DFT results

SnGeO4 in P2, #3
functional: r2SCAN meta-GGA
unit cell volume: 291.4 Å³
number of formula units Z: 3

WTi5Al2 in P-4m2, #115
functional: PET-OMat-S (machine-learned potential)
unit cell volume (Z = 1): 130.9 Å³